First-principles data

r²SCAN+U run on Mg₀.₇₅Ni₀.₂₅Ta₂O₆ (space group No. 136), statistically disordered mixed crystal finished: heat of formation = -3.12 eV/atom
r²SCAN+rVV10 run on Hf(0001) (P6₃/mmc) on top of Be₂C(111) (Fm-3m), lattice match 2 (remark: this method failed a lab check: work of separation) finished: ideal work of separation (W_sep) = 1.88 J/m^2
HSE06 with spin-orbit coupling run on MgInAlTe₄ (space group No. 82) finished: energy gap E_g from the HSE06 hybrid functional with spin–orbit interaction = 1.90 eV, energy separation between the VBM and the split-off band in HSE06 = 0.870 eV, HSE06 spin-splitting energy ΔE at the VBM = 0.000 meV, coefficient of the k-linear term in the valence-band-edge spin splitting calculated with HSE06 = 0.16 eV Å, Rashba contribution to the spin texture at the valence band edge (HSE06) = 0.00 %, HSE06 VB-edge uniaxial spin fraction = 52 %
r2SCAN run on Ti2Pd4Pt (space group C2/m) finished: bare conduction-electron plasma energy E_p = 3.40 eV, smallest principal value of unscreened ħω_p = 2.90 eV, lowest plasmon energy ħω_pl = 9.74 eV, total solar absorptance of an opaque surface = 41 %, visible light transmittance of a 10 nm film = 14 %, width of the energy range where the principal components of Re ε differ in sign = 0.00 eV
PBEsol run on Ru₁₂AlSi₃ (space group No. 123) finished: near-Fermi-level density of states (DOS, window half-width ≈ 0.4 eV) = 1.419 states/eV per atom
PET-MAD-S 1.6 (machine-learned potential) run on CdPbP₂ (space group No. 122) finished: heat of formation = 0.01 eV/atom
r²SCAN+rVV10 run on Rb₃AuHCl (space group No. 11) finished: distance to the convex hull = 59 meV per atom, E_coh = 2.54 eV/atom, mass density = 3.98 g/cm3, energy of formation including the spin-orbit interaction = -0.859 eV/atom
r²SCAN+rVV10 run on Ta₂CSe₂ (space group No. 164) finished: interband contribution to ε_2 at 0.5 eV = 37, interband contribution to ε_2 at 0.75 eV = 38, interband contribution to ε_2 at 1 eV = 28, interband contribution to ε_2 at 1.25 eV = 14, interband contribution to ε_2 at 1.5 eV = 8.1, interband contribution to ε_2 at 2 eV = 8.0
r²SCAN+rVV10 run on Li₂Ca₂BiSb (space group No. 187) finished: heat of formation = -1.01 eV/atom
r2SCAN run on BaNi2Ir (space group R-3m) finished: B_0 = 95 GPa
r2SCAN run on Ta5Ru6Ge (space group Immm) finished: V_zz at the Ge nucleus = -2.27 ×10²¹ V/m², EFG asymmetry parameter η at the Ge site = 0.21, Ge quadrupolar coupling constant C_Q (absolute value) = 10.8 MHz, highest ν_NQR(Ge) = 1.79 MHz
SCAN+rVV10 run on ScAg₅As (space group No. 123), +1% biaxial strain in the (001) plane finished: near-Fermi-level density of states (DOS, window half-width ≈ 0.2 eV) = 0.478 states/eV per atom
r²SCAN shifted to the HSE06 gap run on Ag5Au3S4 (space group P1) finished: static index of refraction (electronic only) = 2.76, electronic dielectric constant = 7.63, n at 589 nm = 3.13, Δn(λ → ∞) = 0.131, birefringence at 589 nm = 0.171, direct absorption edge (α = 1 μm⁻¹) = 1.94 eV
r²SCAN+U run on Cs₄Cu₄MgCoAlF₂₄ (space group No. 10) finished: largest atomic magnetic moment = 2.94 μB, saturation magnetization = 0.00 T, energy of the lowest non-ferromagnetic order relative to the ferromagnetic state = -66.1 meV per magnetic atom
HSE06 run on Na6Cd9TiSn2O18 (space group C2) finished: heat of formation = -1.50 eV/atom
r2SCAN run on NaCuUSe3 (space group Cmcm) finished: distance to the convex hull = 0.0 meV per atom, E_coh = 4.26 eV/atom, mass density = 6.36 g/cm3, energy of formation including the spin-orbit interaction = -1.259 eV/atom